Computed values

When Ba2MgS5Sn (#36) is calculated with r2SCAN+rVV10, the S_vib at 50 K is 40.5 J/(mol K), the S_vib at 100 K is 111.6 J/(mol K), the S_vib at 200 K is 226.8 J/(mol K), the S_vib at 298 K is 306.9 J/(mol K), the S_vib at 600 K is 457.2 J/(mol K) and the S_vib at 1000 K is 570.6 J/(mol K). We ran r2SCAN on GaNbO4 (#12) and found that its S_vib at 50 K is 4.2 J/(mol K), its S_vib at 100 K is 22.2 J/(mol K), its S_vib at 200 K is 66.6 J/(mol K), its S_vib at 298 K is 106.8 J/(mol K), its S_vib at 600 K is 194.4 J/(mol K) and its S_vib at 1000 K is 266.4 J/(mol K). When EuLa2S4 (#122) is calculated with r2SCAN, the S_vib at 50 K is 25.9 J/(mol K), the S_vib at 100 K is 82.6 J/(mol K), the S_vib at 200 K is 175.7 J/(mol K), the S_vib at 298 K is 239.4 J/(mol K), the S_vib at 600 K is 357.7 J/(mol K) and the S_vib at 1000 K is 445.9 J/(mol K). When SSe2 (#5) is calculated with r2SCAN+rVV10, the S_vib at 50 K is 21.3 J/(mol K), the S_vib at 100 K is 48.0 J/(mol K), the S_vib at 200 K is 87.9 J/(mol K), the S_vib at 298 K is 114.9 J/(mol K), the S_vib at 600 K is 165.3 J/(mol K) and the S_vib at 1000 K is 203.1 J/(mol K).